First-principles data

| compound | space group | method | remark | total spin moment [μB per formula unit] |
|---|---|---|---|---|
| CrCu₈ | I4/mmm, no. 139 | AM05 | another spin order may be lower | 4.07 |